Computed values

compound  symmetry  method  bulk modulus [GPa]
tetragonal Pd8Hf  I4/mmm  PET-OMat-S (machine-learned potential)  163
orthorhombic Co2Y3Ge3  Cmcm  r²SCAN  98